Simulation summary

* H2 O2 Sr1 (Cmc21): r2SCAN+rVV10 unit cell volume (20 atoms) 234.6 Å³
* MnFe2Sn3 (Cmmm): r²SCAN unit cell volume 224.4 Å³, number of atoms in the cell 12, volume per atom 18.70 Å³